With rVV10, we obtain for TiTe3 [P21/m] (at 4 GPa) (remark: without LO-TO splitting) a maximum zone-center phonon frequency (no LO-TO splitting) of 256 1/cm.
With DFT-LDA, we obtain for hexagonal LiTaTe2 [#194] (remark: without LO-TO splitting) a maximum zone-center phonon frequency (no LO-TO splitting) of 364 1/cm.
With DFT (r2SCAN), we obtain for monoclinic Ba2NdBiO6 [#12] (remark: without LO-TO splitting) a maximum zone-center phonon frequency (no LO-TO splitting) of 669 1/cm.
Calculations on trigonal ordered ZnTe0.5Se0.5 [#156] with r2SCAN+rVV10 (remark: without LO-TO splitting) yield a maximum zone-center phonon frequency (no LO-TO splitting) of 214 1/cm.